According to LDA, face-centered cubic Cu has a cell volume (4 atoms) of 43.52 Å³.